Simulation summary

DFT (r2SCAN) run on DyNiGe₂ [Cmcm] (remark: metallic, and in good metals electrons carry most of the heat) finished: bulk over shear modulus = 2.46, longitudinal sound speed = 4.45 km/s, transverse sound speed = 2.29 km/s, mean sound speed = 2.56 km/s, Debye temperature = 294 K, minimum lattice thermal conductivity = 0.75 W/(m K)
DFT (r2SCAN) run on Ca₅Ir₃O₁₂ [P6̄2m], at 600 K finished: median speed (heat carriers along the best direction) = 2.9 km/s, median lifetime (heat carriers along the best direction) = 2.8 ps
HISS run on MoGa₅ [C2/c], tin substituting for gallium (10-fold site), 1 in 30 finished: density of states within about 0.4 eV of the Fermi level = 0.226 states/eV per atom
hybrid DFT (HSE06) run on Ca₂ZrO₄ [Pbam], calcium interstitial (remark: further charges may be stable) finished: transition level above valence band (+2/+1) = 4.71 eV, transition level below conduction band (+2/+1) = 0.75 eV, transition level above valence band (+1/0) = 5.13 eV, transition level below conduction band (+1/0) = 0.34 eV